First-principles data

Calculations on Rb2AgLaCl6 (Fm-3m) with LDA yield a unit cell volume (Z = 4) of 1200 Å³ and a volume per atom of 29.99 Å³.
Calculations on BaCoS2O8 (C2/m) with r2SCAN+rVV10 yield a unit-cell volume (24 atoms) of 323.6 Å³.
Calculations on Sr4SbPBr2 (I-4m2) with MACE-MPA-0 (machine-learned potential) yield a unit cell volume (16 atoms) of 564.0 Å³.
With r2SCAN+U, we obtain for MgNi2F6 (P-31m) a cell volume V of 97.65 Å³ and a number of atoms in the cell of 9.